When zinc germanate [Cmmm] is calculated with HSE06, the unit cell volume is 146.6 Å³ and the number of formula units Z is 2.
When zinc oxide [F-43m] is calculated with PBE, the unit cell volume (8 atoms) is 99.19 Å³.
When Cd5ZnSe5Te [Pmm2] is calculated with SevenNet-l3i5 (machine-learned potential), the unit cell volume is 357.9 Å³ and the number of atoms in the cell is 12.
We ran r²SCAN on ThHf2ZrN4 [R-3m] and found that its unit cell volume (hexagonal axes) is 310.3 Å³ and its number of atoms in the cell is 24.